Simulation summary

Formula, Space group, System, Theory, Remark, Result
MoCo2Al, Fm-3m, up-up-down-down spin configuration, WC, -, density of electronic states g(E) within roughly 0.4 eV on either side of the Fermi level 1.069 states/eV per atom; largest atomic spin magnetic moment 0.940 μB; ΔE with respect to the parallel-spin start 35.90 meV per Co atom
Ni3Pd, Fmmm, -, HSE06, "doubtful: the run may have ended in a false, metastable or unconverged electronic or spin state", density of electronic states g(E) within roughly 0.4 eV on either side of the Fermi level 0.442 states/eV per atom; spin polarisation near the Fermi level -54.37 %
Fe3PtNi3, I4mm, -, r2SCAN, -, density of electronic states g(E) within roughly 0.4 eV on either side of the Fermi level 0.847 states/eV per atom; spin polarisation near the Fermi level -61.66 %; largest atomic spin magnetic moment 2.985 μB
Sc3Hf2ZrN6, C2/m, "neutral antisite scandium on the hafnium sublattice (ScHf), 36-atom simulation cell", SOGGA11, -, density of electronic states g(E) within roughly 0.4 eV on either side of the Fermi level 0.216 states/eV per atom
Mo4C3, R3m, "neutral molybdenum vacancy defect (VMo) (site 2 of 4), 28-atom simulation cell", PBEsol, "doubtful: the average over energy may be far from the value at the Fermi level itself, and can even change the other way", density of electronic states g(E) within roughly 0.4 eV on either side of the Fermi level 0.479 states/eV per atom
Ti2MoGe6, C222, "tantalum atom occupying a titanium lattice site (TaTi), 1/8 substitution", r²SCAN+SOC, -, density of electronic states g(E) within roughly 0.4 eV on either side of the Fermi level 0.340 states/eV per atom
Au3Mg4, Fmmm, -, r²SCAN+SOC, -, density of electronic states g(E) within roughly 0.4 eV on either side of the Fermi level 0.303 states/eV per atom
SrMg2Pt, R3m, "indium atom occupying a magnesium lattice site (InMg) (site 2 of 2), with 12.5% indium", MS-B86bl, -, density of electronic states g(E) within roughly 0.4 eV on either side of the Fermi level 0.523 states/eV per atom
Mg3HfTi2Pt6, Cmmm, -, HSE06, -, density of electronic states g(E) within roughly 0.4 eV on either side of the Fermi level 0.285 states/eV per atom; spin polarisation near the Fermi level 15.69 %; largest atomic spin magnetic moment 0.706 μB
rhombohedral LaCuO3, -, "barium atom occupying a lanthanum lattice site (BaLa), 1/8 substitution", PBEsol, -, density of electronic states g(E) within roughly 0.4 eV on either side of the Fermi level 0.245 states/eV per atom
Cu2Sn3Pb, Pn-3m, -, SCAN+rVV10, doubtful, density of electronic states g(E) within roughly 0.4 eV on either side of the Fermi level 0.514 states/eV per atom
BaMgZn2Ga2, P-3m1, "neutral gallium vacancy defect (VGa), 24-atom simulation cell", mBEEF, -, density of electronic states g(E) within roughly 0.4 eV on either side of the Fermi level 0.433 states/eV per atom